{"compound": "rhombohedral lead sesquioxide (Pb2O3)", "space_group": "R-3", "system": "nitrogen on the oxygen site", "method": "hybrid DFT (HSE06)", "E(+3/+2) - E_VBM [eV]": 0.09, "E_CBM - E(+3/+2) [eV]": 2.19, "E(0/−1) - E_VBM [eV]": 0.86, "E_CBM - E(0/−1) [eV]": 1.42}